Calculated properties

zircon-type O4PSc in I41/amd, No. 141 by rev-vdW-DF2 → unit-cell volume 253.4 Å³, number of atoms in the cell 24
orthorhombic Ga4ScZr in Immm, No. 71 by r2SCAN → conventional cell volume 209.3 Å³, number of atoms in the cell 12
trigonal C8GeSi7 in P3m1, No. 156 by SevenNet-l3i5 (machine-learned potential) → cell volume 171.4 Å³, number of atoms in the cell 16
tetragonal As2Ta in I4/mmm, No. 139 by PBEsol → volume of the unit cell 98.06 Å³, number of formula units Z 2, volume per atom 16.34 Å³